{"compound": "AgScZn4", "space_group": "P63mc, #186", "method": "HSE03", "conventional cell volume (12 atoms) [Å³]": 197.1}
{"compound": "Ti3Al", "space_group": "Pmmn", "method": "EAM (force field)", "unit cell volume [Å³]": 138.1, "number of formula units Z": 2}
{"compound": "CuGeLiNi", "space_group": "F-43m, #216", "method": "r2SCAN", "cell volume V (Z = 4) [Å³]": 186.9}
{"compound": "As2O3", "space_group": "P-3m1, #164", "method": "PBE", "cell volume V (Z = 1) [Å³]": 59.60}
{"compound": "GeO8Si2Sn", "space_group": "I-4m2, #119", "method": "rigid-ion Morse (force field)", "conventional cell volume [Å³]": 244.5, "number of atoms in the cell": 24}
{"compound": "3R-MoS2", "space_group": "R3m", "method": "CHGNet 0.3.0+D3(BJ) (machine-learned potential)", "cell volume V (hexagonal axes) [Å³]": 157.0, "number of atoms in the cell": 9, "volume per atom [Å³]": 17.45}
{"compound": "ClGeSi", "space_group": "P-3m1, #164", "method": "r²SCAN+rVV10", "cell volume V (6 atoms) [Å³]": 145.1, "volume per atom [Å³]": 24.19}
{"compound": "GeO4Sn", "space_group": "Cmmm, #65", "method": "LDA", "conventional cell volume (12 atoms) [Å³]": 129.2}
{"compound": "Ba2BiPbS6", "space_group": "C2/m, #12", "method": "PBE", "conventional cell volume [Å³]": 572.8, "number of atoms in the cell": 20}
{"compound": "Al2MgTe4", "space_group": "P-42m, #111", "method": "r²SCAN+rVV10", "cell volume [Å³]": 224.3, "number of formula units Z": 1}
{"compound": "O10Pa4Th", "space_group": "R-3m, #166", "method": "r2SCAN", "volume of the unit cell (hexagonal axes, 45 atoms) [Å³]": 618.3}
{"compound": "O4TcV", "space_group": "I41md, #109", "method": "r2SCAN", "conventional cell volume (Z = 4) [Å³]": 250.1}
{"compound": "GeHfO8PbSi", "space_group": "P-1, #2", "method": "LDA", "volume of the conventional unit cell (Z = 1) [Å³]": 127.4}
{"compound": "PtLi2Cu4", "space_group": "I4/mmm", "method": "HSE06", "volume of the conventional unit cell (Z = 2) [Å³]": 196.2}
{"compound": "CoGeN2", "space_group": "P63/mmc", "method": "r2SCAN", "cell volume [Å³]": 80.90, "number of atoms in the cell": 8, "volume per atom [Å³]": 10.11}
{"compound": "Al5Ir", "space_group": "R-3c, #167", "method": "PBEsol", "cell volume (hexagonal axes, Z = 6) [Å³]": 536.7, "volume per atom [Å³]": 14.91}